DFT results

Within DFT (r2SCAN), a dilute B-on-Ge substitution in CoGeMn2 (space group Imm2) is found to have a heat of solution at saturation of 1.58 eV, a change of volume of -7.3 Å³ per solute atom and a solute moment of 0.1 μB.
Within r²SCAN shifted to the HSE06 gap, O8P2Sr3 (space group P21/c) is found to have a refractive index at long wavelengths of 1.55, an electronic permittivity of 2.39, a refractive index at 589 nm of 1.56, a birefringence at long wavelengths of 0.022, a birefringence at 589 nm of 0.023 and a Abbe number of 69.
Within DFT (r2SCAN), an AgInMg2S4(101) slab (space group I-42m) (half a layer of Ag termination above S) is found to have a surface energy of 0.63 J/m².
a cubic Cu3NbS4 (110)/tetragonal CuGaSe2 (110) junction was studied in r²SCAN+rVV10, where its shortest distance across equals 2.30 Å.
Ag5Al (space group P4/mmm) (at a pressure of 6 GPa) was studied in MS-B86bl, where its volume equals 16.0 Å³ per atom.
Within DFT (r2SCAN), Rh4VZn3 (space group R-3m) is found to have a calculated band gap of 0.00 eV.
An Al interstitial in Al2Cs3Sb3 (space group P21/m) was studied in r²SCAN+rVV10 with HSE06 band edges, where its transition level above valence band (+2/+1) equals 0.19 eV, its transition level below conduction band (+2/+1) equals 1.07 eV, its transition level above valence band (+1/0) equals 0.91 eV and its transition level below conduction band (+1/0) equals 0.34 eV.
NaPaScSe4 (space group Imma) was studied in r²SCAN+rVV10, where its energy above hull equals 74 meV/atom, its cohesive energy equals 4.97 eV/atom, its density equals 5.13 g/cm³ and its formation energy with spin-orbit coupling equals -1.681 eV/atom.
Within r²SCAN+rVV10, CsCu2I4K (space group I222) is found to have an electrons per atom (filled shells, I 5p) of 5.6 and a band centre from the valence band top (filled shells, I 5p) of -2.09 eV.
CaPdRhSn2 (space group P4/nmm) was studied in DFT (r2SCAN), where its states at the Fermi level equals 0.36 per eV per atom.
BiPd6Sc (space group P4/mmm) was studied in DFT (r2SCAN), where its shear modulus equals 57.1 GPa, its Young's modulus equals 152 GPa, its Poisson ratio equals 0.33, its density equals 11.3 g/cm³, its hydrostatic bulk modulus equals 151 GPa and its universal anisotropy index equals 0.22.
α-Sn (space group Fd-3m) was studied in r²SCAN+rVV10, where its density of states within about 0.2 eV of the Fermi level equals 0.028 states/eV per atom.